- Na2HgSiS2Se2 in Fmm2, #42: PET-OMAD-S (machine-learned potential) cell volume (Z = 4) 829.7 Å³
- Cd4Hg2SeTe5 in P3m1, #156: MACE-MPA-0 (machine-learned potential) cell volume (12 atoms) 429.4 Å³, volume per atom 35.79 Å³
- LaNb4O6 in P4/mmm, #123: r²SCAN cell volume 139.8 Å³, number of atoms in the cell 11
- Y2ScInN4 in R3m, #160: DFT-LDA cell volume (hexagonal axes) 305.7 Å³, number of formula units Z 3, volume per atom 12.74 Å³
- Hf3ZrO8 in P-4m2, #115: PET-OMat-S (machine-learned potential) cell volume 135.9 Å³, number of formula units Z 1
- TaNbAs2 in Imm2, #44: rSCAN cell volume 139.4 Å³, number of formula units Z 2, volume per atom 17.43 Å³
- B20 FeSi: DFT-LDA cell volume 83.86 Å³, number of atoms in the cell 8
- Mg7ZnSeTe7 in Pmm2: PET-OMat-S (machine-learned potential) cell volume (16 atoms) 526.8 Å³
- ε-Ti2N in P42/mnm, #136: r²SCAN cell volume 73.62 Å³, number of formula units Z 2, volume per atom 12.27 Å³
- Rb2VSeCl5 in I4mm, #107: PET-MAD-S 1.6 (machine-learned potential) cell volume (Z = 2) 490.8 Å³, volume per atom 27.27 Å³
- InTaSe2 in P-6m2, #187: r²SCAN cell volume 95.48 Å³, number of atoms in the cell 4, volume per atom 23.87 Å³
- ScBi3Se4Cl4 in Cm, #8: r2SCAN+D3(BJ) cell volume (Z = 2) 692.1 Å³
- Ga2Al2NAs3 in Cm, #8: GFN1-xTB (tight binding) cell volume 315.7 Å³, number of atoms in the cell 16, volume per atom 19.73 Å³
- Li16Zn8Al16Se39 in P1, #1: r2SCAN+rVV10 cell volume 1804 Å³, number of formula units Z 1
- ordered Sn0.25Ge0.75 in P-4m2, #115: r²SCAN cell volume (4 atoms) 103.1 Å³
- TaNbVC2N in Pm, #6: PET-OMat-S (machine-learned potential) cell volume 135.0 Å³, number of formula units Z 2
- Cd3Hg5Te8 in R3m, #160: r²SCAN cell volume (hexagonal axes) 1702 Å³, number of formula units Z 3
- fluorite TiO2 in Fm-3m: GGA-PBE cell volume (Z = 4) 112.9 Å³
- B20 PtAl in P213: TPSS cell volume (Z = 4) 117.2 Å³
- Ta5Si3F in P63/mcm, #193: r²SCAN cell volume (Z = 2) 266.6 Å³, volume per atom 14.81 Å³
- ZrAuCl6 in P-1, #2: rVV10 cell volume 202.7 Å³, number of formula units Z 1
- Cs2HfBr3I3 in R3m, #160: WC cell volume (hexagonal axes, 27 atoms) 1046 Å³
- BaTaS3 in P63/mmc: HSEsol cell volume 227.3 Å³, number of atoms in the cell 10
- PuZn2 in P6/mmm: r²SCAN cell volume (3 atoms) 56.14 Å³
- BeSnF4 in P21/m, #11: HSE06+D3 cell volume 171.8 Å³, number of formula units Z 2, volume per atom 14.32 Å³
- FeCo3PtNi3 in P4mm, #99: EAM (force field) cell volume (Z = 1) 90.71 Å³
- SeOF2 in Pca21, #29: rev-vdW-DF2 cell volume (Z = 4) 248.6 Å³
- Lu2MgS4 thiospinel: GGA-PBE cell volume 1333 Å³, number of atoms in the cell 56
- YZnAsTe in P3m1, #156: r2SCAN+rVV10 cell volume 103.3 Å³, number of formula units Z 1
- CdAs in P42/mnm, #136: r²SCAN cell volume (8 atoms) 214.1 Å³, volume per atom 26.76 Å³
- BiTaO4 in I41/a: HSE cell volume (Z = 4) 320.4 Å³
- ScZr4Cu in P4/mmm, #123: GGA-PBEsol cell volume (6 atoms) 123.4 Å³